{"compound": "ScTa2Fe9", "space_group": "R-3m", "method": "r2SCAN", "net magnetization [T]": 1.32, "spin polarization at the Fermi level [%]": 8}
{"compound": "AgBaSn", "space_group": "#194", "method": "r2SCAN", "net magnetization [T]": 0.029, "spin polarization at the Fermi level [%]": -60}
{"compound": "Ni2TaAl", "space_group": "P63/mmc", "method": "r2SCAN", "net magnetization [T]": 0.039, "spin polarization at the Fermi level [%]": 40}
{"compound": "AuTi2S4", "space_group": "Fd-3m", "method": "r2SCAN", "net magnetization [T]": 0.077, "spin polarization at the Fermi level [%]": 69}
{"compound": "CrK2NpTe4", "space_group": "#10", "method": "r2SCAN+rVV10", "net magnetization [T]": 0.31, "spin polarization at the Fermi level [%]": 100}
{"compound": "Ti2CuAl3", "space_group": "R-3m", "method": "r2SCAN", "net magnetization [T]": 0.23, "spin polarization at the Fermi level [%]": -41}
{"compound": "CuLiO12V4", "space_group": "#5", "method": "r2SCAN", "net magnetization [T]": 0.10}
{"compound": "HfFeRh4Zn2", "space_group": "P4/mmm", "method": "r2SCAN", "net magnetization [T]": 0.45, "spin polarization at the Fermi level [%]": 7}
{"compound": "Cs3Na2CuF9", "space_group": "P-3m1", "method": "r2SCAN", "net magnetization [T]": 0.12, "spin polarization at the Fermi level [%]": 12}
{"compound": "PuS4SiTl", "space_group": "#2", "method": "r2SCAN+rVV10", "net magnetization [T]": 0.34}
{"compound": "BiFe6Sc12", "space_group": "#204", "method": "r2SCAN", "net magnetization [T]": 0.22, "spin polarization at the Fermi level [%]": -26}
{"compound": "Mn2FePt", "space_group": "I-4m2", "method": "r2SCAN", "net magnetization [T]": 0.59, "spin polarization at the Fermi level [%]": -36}
{"compound": "Cr3Mn3O16W2", "space_group": "#1", "method": "r2SCAN+U", "net magnetization [T]": 0.82}
{"compound": "Ni2PaRuO8", "space_group": "Cmmm", "method": "r2SCAN+U", "net magnetization [T]": 0.25, "spin polarization at the Fermi level [%]": -59}
{"compound": "C12H32O22Yb2", "space_group": "#2", "method": "r2SCAN+rVV10", "net magnetization [T]": 0.041}
{"compound": "PdRuF5", "space_group": "P-1", "method": "r2SCAN", "net magnetization [T]": 0.36, "spin polarization at the Fermi level [%]": -100}
{"compound": "Al2CrFe5", "space_group": "#139", "method": "r2SCAN", "net magnetization [T]": 1.12, "spin polarization at the Fermi level [%]": -6}
{"compound": "MnNi3", "space_group": "#194", "experiment": "MnNi3 (Pm-3m): saturation magnetisation 1.09 T (0 K, atomically ordered, absolute saturation)", "method": "r2SCAN", "net magnetization [T]": 1.47, "spin polarization at the Fermi level [%]": -56}
{"compound": "As2Ba6NPt", "space_group": "#14", "method": "r2SCAN+rVV10", "net magnetization [T]": 0.034, "spin polarization at the Fermi level [%]": 70}
{"compound": "CaO6PuTi", "space_group": "#163", "method": "r2SCAN", "net magnetization [T]": 0.19}
{"compound": "Cl6CsMgV", "space_group": "#5", "method": "r2SCAN+U+rVV10", "net magnetization [T]": 0.086}
{"compound": "Eu2Si", "space_group": "#62", "method": "r2SCAN", "net magnetization [T]": 1.86, "spin polarization at the Fermi level [%]": 100}
{"compound": "BaCu(PO4)F", "space_group": "P212121", "method": "r2SCAN", "net magnetization [T]": 0.11}
{"compound": "La4P6Rh7", "space_group": "#229", "method": "r2SCAN", "net magnetization [T]": 0.016, "spin polarization at the Fermi level [%]": 12}